hexagonal GaSnO<sub>2</sub> (P6<sub>3</sub>/mmc) by r²SCAN+rVV10 → cell volume (Z = 2) 102.3 Å³
tetragonal Ga<sub>5</sub>As<sub>4</sub>Sb (I-4m2) by PET-OMAD-S (machine-learned potential) → cell volume 476.2 Å³, number of formula units Z 2, volume per atom 23.81 Å³
orthorhombic Y<sub>2</sub>Rh<sub>4</sub>Ga<sub>3</sub> (Cmce) by DFT-r2SCAN → cell volume 610.6 Å³, number of formula units Z 4
rhombohedral K<sub>3</sub>Pd<sub>3</sub>P<sub>2</sub> (R-3m) by DFT-r2SCAN → cell volume (hexagonal axes, Z = 3) 569.8 Å³